DFT results

compound	space group	system	functional	result	lab value
CuPtAsO6	P-31c	-	HSE06	calculated energy gap for one spin direction 4.21 eV	-
CaSc2S4	Pnma	at 300 K	r2SCAN	ω at 50% κ_ph accumulation 74 cm-1; ω at 90% κ_ph accumulation 207 cm-1	-
Hf2In	I4/mcm	(211) surface	r2SCAN+rVV10	E_vac − E_F 4.28 eV	-
trigonal OsC3O3Cl2	#144	-	PBE0	volume per atom 26.4 Å³ per atom	-
cubic TlPdTiLi	#216	-	PBEsol	volume per atom 15.9 Å³ per atom	-
cubic ordered Mg0.5Cd0.5Ag	#225	-	r2SCAN	optical reflectivity R at 450 nm 69 %; optical reflectivity R at 550 nm 49 %; optical reflectivity R at 633 nm 73 %; optical reflectivity R at 650 nm 80 %	-
triclinic SnCdCuAgSeS3	#1	(010) in-plane biaxial strain of -1.5%	r2SCAN	volume per atom 23.3 Å³ per atom	-
triclinic Li2NaSbCl8	#2	-	r2SCAN+rVV10	distance to the convex hull 69 meV per atom; E_coh 2.95 eV atom⁻¹; mass density 2.46 g/cm³; spin-orbit-corrected formation energy per atom -1.477 eV atom⁻¹	-
tetragonal Co3B4	#115	-	r2SCAN	formation enthalpy -0.11 eV atom⁻¹	-
orthorhombic Hg4Sr2Ba	#71	(001) in-plane biaxial strain of -4.5%	LAK	density of states within about 0.2 eV of the Fermi energy 0.680 states/eV per atom	-
U3Co2Si7	Cmmm	-	r2SCAN	largest spin magnetic moment in an atom-centered sphere 2.16 μ_B	-
monoclinic C6H22B10Ge2	#13	-	HSE06	calculated bandgap energy 5.85 eV	-
tetragonal InMg2Cs2Cl7	#139	-	r2SCAN+rVV10	closest Mg–Cl contact distance 2.48 Å; closest Cs–Cl contact distance 3.47 Å; closest In–Cl contact distance 3.47 Å	-
tetragonal Pd15MgSb4	#123	-	r2SCAN	EFG tensor eigenvalue V_zz for Mg 0.32 ×10²¹ V/m²; asymmetry parameter of the electric field gradient at Mg 0.00; Mg quadrupolar coupling constant C_Q (absolute value) 1.55 MHz; highest Mg NQR frequency 0.466 MHz	-
Ca3Ru	Pnma	99Ru Mössbauer spectrum	r2SCAN	δ(Ru) relative to metallic Ru -0.02 mm/s; quadrupolar coupling constant at the Ru nucleus -0.11 mm/s; EFG tensor eigenvalue V_zz for Ru -1.45 ×10²¹ V/m²; asymmetry parameter of the electric field gradient at Ru 0.49	-
InZr2N MAX phase	-	-	r2SCAN	shear modulus μ 86.2 GPa; tensile modulus 215 GPa; Poisson's ratio 0.25; mass density 7.40 g/cm³; bulk modulus 143 GPa; A^U 0.07	density 7.53 g/cm³ (theoretical density from lattice parameters)